{"compound": "monoclinic Te4O11F2", "space_group": "C2, #5", "method": "DFT (r2SCAN)", "orientationally averaged coefficient of linear thermal expansion α_L at 300 K from fully quasiharmonic r²SCAN calculations [ppm/K]": 7.6, "proportion of the positive part of the thermal expansion coefficient α at 300 K cancelled by phonons with Grüneisen parameter γ < 0, from the r2SCAN functional [%]": 0.0}
{"compound": "Na3Tb(BO3)2", "space_group": "P212121", "method": "DFT (r2SCAN)", "orientationally averaged coefficient of linear thermal expansion α_L at 300 K from fully quasiharmonic r²SCAN calculations [ppm/K]": 6.7, "proportion of the positive part of the thermal expansion coefficient α at 300 K cancelled by phonons with Grüneisen parameter γ < 0, from the r2SCAN functional [%]": 36, "coefficient of linear thermal expansion α along the lowest-expansion axis (300 K, r²SCAN) [ppm/K]": -41.0}